We ran G₀W₀@r²SCAN on Na10H(CH3)(CN2)4 (P-1, No. 2) and found that its computed smallest vertical QP gap minus fundamental QP gap (G₀W₀ without e–h interaction) is 0.00 eV.